Simulation summary

monoclinic ZrTa3Si3Ge (Pm) was studied in vdW-DF-cx, where its cell volume (8 atoms) equals 128.5 Å³. Within hybrid DFT (HSE06), monoclinic Rb2SrSn2S4 (C2/m) is found to have a volume of the conventional unit cell (Z = 2) of 557.9 Å³. tetragonal UAu2Si2 (I4/mmm) was studied in DFT (PBEsol), where its volume of the unit cell equals 178.4 Å³, its number of atoms in the cell equals 10 and its volume per atom equals 17.84 Å³. Within PBE+U, rhombohedral Na3Li2CoF8 (R-3m) is found to have a unit cell volume (hexagonal axes, Z = 3) of 535.9 Å³ and a volume per atom of 12.76 Å³. Within r2SCAN+rVV10, monoclinic C12H16O2 (P2_1/c) is found to have a unit cell volume of 460.8 Å³ and a number of atoms in the cell of 60. tetragonal BaMnPdAs2 (P4/mmm) was studied in DFT (r2SCAN), where its unit cell volume equals 461.4 Å³, its number of atoms in the cell equals 20 and its volume per atom equals 23.07 Å³. orthorhombic HgV2O6 (Pbca) was studied in DFT (r2SCAN), where its unit cell volume (36 atoms) equals 422.6 Å³ and its volume per atom equals 11.74 Å³. Within DFT (PBE), cubic Na3AsS4 (I-43m) is found to have a unit cell volume of 363.6 Å³ and a number of atoms in the cell of 16. Within HSE06+D3, tetragonal CdZn4O5 (I-4) is found to have a conventional cell volume of 248.0 Å³, a number of atoms in the cell of 20 and a volume per atom of 12.40 Å³. trigonal K2Ba5S2 (P-3m1) was studied in r2SCAN+rVV10, where its unit cell volume (Z = 1) equals 476.3 Å³. Within DFT (r2SCAN), cubic MgZnSn (F-43m) is found to have a volume of the unit cell (12 atoms) of 259.0 Å³ and a volume per atom of 21.58 Å³. Within DFT (r2SCAN), hexagonal CsBaPt2As2 (P-6m2) is found to have a unit cell volume of 169.2 Å³ and a number of formula units Z of 1.